{"compound": "orthorhombic lanthanum sulfide bromide (LaSBr)", "space_group": "Pnma", "method": "r2SCAN+rVV10", "unit cell volume (Z = 4) [Å³]": 313.9}
{"compound": "fluorite-type cobalt disilicide", "space_group": "Fm-3m", "method": "r2SCAN", "unit cell volume [Å³]": 150.0, "number of atoms in the cell": 12}
{"compound": "Bi11In20NbSe48", "space_group": "P1", "method": "r2SCAN+rVV10", "unit cell volume [Å³]": 2257, "number of atoms in the cell": 80}
{"compound": "rhombohedral Ga4Ir2Sc", "space_group": "R-3m", "method": "PET-MAD-S 1.6 (machine-learned potential)", "volume of the unit cell (hexagonal axes, 21 atoms) [Å³]": 339.5}
{"compound": "tetragonal Cu4PtNi4", "space_group": "I4/mmm", "method": "r2SCAN", "volume of the unit cell [Å³]": 206.6, "number of formula units Z": 2}
{"compound": "cubic Nb3Cu12SbTe16", "space_group": "I-43m", "method": "HSEsol", "cell volume V (Z = 2) [Å³]": 1665}
{"compound": "rhombohedral Al4GaSc3O12", "space_group": "R3", "method": "SevenNet-l3i5 (machine-learned potential)", "unit cell volume (hexagonal axes, 60 atoms) [Å³]": 594.0, "volume per atom [Å³]": 9.901}
{"compound": "monoclinic Pt5Pd", "space_group": "C2/m", "method": "EAM (force field)", "unit cell volume (Z = 2) [Å³]": 179.5}
{"compound": "beta-antimony(III) telluride", "method": "PBE+D3(BJ)", "unit cell volume [Å³]": 616.8, "number of atoms in the cell": 20}
{"compound": "rock-salt LiCl", "space_group": "Fm-3m", "method": "LAK", "cell volume (8 atoms) [Å³]": 132.9}
{"compound": "TlSbO3", "space_group": "R-3", "method": "LAK", "unit cell volume (hexagonal axes, Z = 6) [Å³]": 559.5}
{"compound": "CuPd4O5", "space_group": "Ama2", "method": "r2SCAN+U", "unit cell volume (40 atoms) [Å³]": 485.6}
{"compound": "monoclinic Sb2TeSe2", "space_group": "Cm", "method": "rev-vdW-DF2", "conventional cell volume (Z = 4) [Å³]": 587.4}
{"compound": "monoclinic Ti2MnCuF11", "space_group": "C2/m", "method": "PBE+U", "unit cell volume (30 atoms) [Å³]": 398.7}
{"compound": "orthorhombic VTi3C3", "space_group": "Cmcm", "method": "r2SCAN", "unit cell volume (28 atoms) [Å³]": 312.5, "volume per atom [Å³]": 11.16}
{"compound": "rhombohedral IrRbTe2", "space_group": "R-3m", "method": "PBE", "conventional cell volume (hexagonal axes) [Å³]": 361.4, "number of formula units Z": 3, "volume per atom [Å³]": 30.12}